Formula & Symmetry & System & Method & Remark & Result \\
\hline
SnGa$_2$MgN$_4$ & I$\bar{4}$2m & temp. 300 K & r2SCAN meta-GGA & - & κ$_{ph}$ ∥ a 68 W/(m K); lattice thermal conductivity along the b axis 68 W/(m K); κ$_{lat}$ (c axis) 70 W/(m K) \\
YNiSi & Pnma & at 600 K & r2SCAN meta-GGA & metallic, and in good metals electrons carry most of the heat; by r2SCAN, their part is 17 W/(m K) at 300 K; the lattice part leaves out scattering by electrons, so may be too high & κ$_{ph}$ ∥ a 1.7 W/(m K); lattice thermal conductivity along the b axis 2.6 W/(m K); κ$_{lat}$ (c axis) 2.0 W/(m K) \\
D0a Ni$_3$Mo & - & temp. 600 K & r2SCAN meta-GGA & metallic, and in good metals electrons carry most of the heat; by r2SCAN, their part is 34 W/(m K) at 300 K; the lattice part leaves out scattering by electrons, so may be too high & κ$_{ph}$ ∥ a 9.0 W/(m K); lattice thermal conductivity along the b axis 9.5 W/(m K); κ$_{lat}$ (c axis) 7.8 W/(m K) \\
diaspore (AlO$_2$H) & Pnma & temp. 600 K & r2SCAN meta-GGA & - & κ$_{lat}$ 13 W/(m K); phonon thermal conductivity of the isotopically pure crystal 13 W/(m K); lattice thermal conductivity at a grain size of 100 nm 11 W/(m K); lattice thermal diffusivity 2.9 mm²/s; heat capacity at constant volume (C$_v$) 4.32 MJ/(m³ K); specific-heat-weighted anharmonic phonon linewidth in percent of frequency 2.2 \\
Pd2Sc2O7 & Fd-3m & at 600 K & r2SCAN meta-GGA & - & κ$_{lat}$ 6.0 W/(m K); phonon thermal conductivity of the isotopically pure crystal 6.1 W/(m K); lattice thermal conductivity at a grain size of 100 nm 3.9 W/(m K); lattice thermal diffusivity 1.7 mm²/s; heat capacity at constant volume (C$_v$) 3.53 MJ/(m³ K); specific-heat-weighted anharmonic phonon linewidth in percent of frequency 4.7 \\
Cu3CrS4 & P-43m & at 600 K & r2SCAN meta-GGA & metallic, and in good metals electrons carry most of the heat; the lattice part leaves out scattering by electrons, so may be too high & κ$_{lat}$ 3.7 W/(m K); phonon thermal conductivity of the isotopically pure crystal 3.7 W/(m K); lattice thermal conductivity at a grain size of 100 nm 2.0 W/(m K); lattice thermal diffusivity 1.8 mm²/s; heat capacity at constant volume (C$_v$) 2.06 MJ/(m³ K); specific-heat-weighted anharmonic phonon linewidth in percent of frequency 4.2 \\
Na3Mg(CO3)2Cl & Fd-3 & at 300 K & r2SCAN meta-GGA & - & κ$_{lat}$ 1.3 W/(m K); phonon thermal conductivity of the isotopically pure crystal 1.3 W/(m K); lattice thermal conductivity at a grain size of 100 nm 1.1 W/(m K); lattice thermal diffusivity 0.58 mm²/s; heat capacity at constant volume (C$_v$) 2.20 MJ/(m³ K) \\
VAg$_3$Se$_3$S & R3m & temp. 300 K & r²SCAN+rVV10 & - & κ$_{lat}$ 1.1 W/(m K); phonon thermal conductivity of the isotopically pure crystal 1.1 W/(m K); lattice thermal conductivity at a grain size of 100 nm 0.77 W/(m K); lattice thermal diffusivity 0.81 mm²/s; heat capacity at constant volume (C$_v$) 1.41 MJ/(m³ K); specific-heat-weighted anharmonic phonon linewidth in percent of frequency 4.2 \\
CTAS (TaAl$_3$Ca$_3$Si$_2$O$_{14}$) & - & temp. 300 K & r2SCAN meta-GGA & - & κ$_{lat}$ 1.7 W/(m K); phonon thermal conductivity of the isotopically pure crystal 1.7 W/(m K); lattice thermal conductivity at a grain size of 100 nm 1.6 W/(m K); lattice thermal diffusivity 0.71 mm²/s; heat capacity at constant volume (C$_v$) 2.39 MJ/(m³ K); specific-heat-weighted anharmonic phonon linewidth in percent of frequency 3.7 \\
Pd$_3$Sr$_2$O$_8$ & C2/m & temp. 300 K & r2SCAN meta-GGA & - & κ$_{ph}$ ∥ a 9.3 W/(m K); lattice thermal conductivity along the b axis 14 W/(m K); κ$_{lat}$ (c axis) 14 W/(m K) \\
FeLiSi$_2$O$_6$ clinopyroxene & P2$_1$/c & temp. 600 K & r²SCAN+U & - & κ$_{ph}$ ∥ a 2.1 W/(m K); lattice thermal conductivity along the b axis 2.6 W/(m K); κ$_{lat}$ (c axis) 4.0 W/(m K) \\
Sr$_6$BiFeB$_6$O$_{18}$ & R$\bar{3}$ & temp. 300 K & r²SCAN+U & - & κ$_{lat}$ 1.4 W/(m K); phonon thermal conductivity of the isotopically pure crystal 1.4 W/(m K); lattice thermal conductivity at a grain size of 100 nm 1.2 W/(m K); lattice thermal diffusivity 0.61 mm²/s; heat capacity at constant volume (C$_v$) 2.28 MJ/(m³ K); specific-heat-weighted anharmonic phonon linewidth in percent of frequency 4.0 \\